First-principles data

Compound & Space group & Case & Theory & Remark & Result & measured \\
\hline
wolframite-type iron(III) niobate & - & - & r2SCAN meta-GGA & - & largest atom-resolved magnetic moment 3.83 μ_B; saturation magnetization 0.00 T; ferromagnetic stabilization energy relative to the lowest competing magnetic order -63 meV per magnetic atom & - \\
Ca2Pm3S4 & P-3m1 & - & r²SCAN+rVV10 & - & mean atomic volume 25.2 A^3/atom & - \\
Ga$_3$Ti & #123 & - & r2SCAN meta-GGA & - & density 6.407 g/cm^3; ⟨d$_{NN}$⟩ 2.784 Å; lattice constant a 2.788 Å; unit-cell parameter c 8.572 Å; mean distance between the gallium site and the 12 closest atoms 2.901 Å & - \\
ordered Sb$_2$S$_{1.5}$Te$_{1.5}$ & #8 & - & PBE+D3(BJ) & - & average spacing between adjacent layers 9.627 Å & - \\
Hf2PdCu & Amm2 & - & GGA-PBE & - & density 12.10 g/cm^3; decomposition energy (negative if stable) 43 meV/atom; cohesive energy (E$_{coh}$) 5.40 eV atom⁻¹; density of states at the Fermi energy 0.97 per eV per atom & - \\
Hg7O6Cl2 & P-1 & - & r2SCAN meta-GGA & - & mean atomic volume 19.3 A^3/atom & - \\
molybdenite (molybdenum disulfide) & #194 & Nb$_{\mathrm{Mo}}$, under +1.5% of biaxial strain in the (0001) plane, 1 in 8 & vdW-DF2 & doubtful: it relaxed to a cell whose proportions differ from the given one's by over 8% & substitution energy -0.31 eV & - \\
ReNb$_2$Ti & #225 & - & r2SCAN meta-GGA & - & theoretical E$_{gap}$ 0.00 eV & - \\
nickel & - & - & GGA-PBE & - & DOS within ~0.2 eV of E$_F$ 1.713 states/eV per atom; mean magnitude of the group velocity on the Fermi surface 2.766 10⁵ m/s; spin polarization near the Fermi level -79.83 %; Voigt–Reuss–Hill shear modulus 96.11 GPa; VRH Young's modulus 248.3 GPa; elastic stiffness c11 278.6 GPa & shear modulus 77 GPa (approximate), Young's modulus 210 GPa (298 K), C11 248.1 GPa (fcc, 298 K) \\
Ni2RhTe2 & P21/m & - & GGA-PBE & - & density 8.54 g/cm^3; cohesive energy (E$_{coh}$) 4.18 eV atom⁻¹; density of states at the Fermi energy 0.97 per eV per atom & - \\
ZnIn2 & Fm-3m & - & GGA-PBEsol & - & min. optical phonon freq. at Γ (imag. as negative) 102.9 cm^-1; electron-phonon coupling strength λ 0.547; electronic MFP λ$_e$ (T = 300 K) 11.42 nm & - \\
Cs2NaYBr6 & Fm-3m & on the lattice of Cs2NaYCl6 & DFT-LDA & doubtful & hole effective mass m$_h$* harmonically averaged over directions 0.917 mₑ & - \\
In$_5$HgNi$_6$ & #47 & - & r²SCAN+rVV10 & - & current spin polarisation (positive for majority spin) 0.0 %; Fermi velocity (RMS average) 6.06 10⁵ m/s; lowest Drude plasma frequency in any crystal direction 3.08 eV; bulk resistivity times mean free path, ρ$_{0λ}$ 13.4 10⁻¹⁶ Ω m²; ρλ along the best axis 6.7 10⁻¹⁶ Ω m²; ρλ along the worst axis 27.8 10⁻¹⁶ Ω m² & - \\
La5NiSb3O16 & P-1 & - & PBE+U & - & largest local magnetic moment (spin contribution) 1.790 μ_B & - \\
ordered InP$_{0.25}$Sb$_{0.75}$ & #25 & neutral v$_{\mathrm{Sb}}$ (site 2 of 2), 32-atom cell & r2SCAN meta-GGA & - & theoretical largest spacing between adjacent energy levels near the Fermi level 0.527 eV; theoretical highest occupied to lowest unoccupied eigenvalue gap 0.000 eV & - \\
PdNiTe$_2$ & #160 & - & r2SCAN meta-GGA & - & mean atomic volume 21.9 A^3/atom & - \\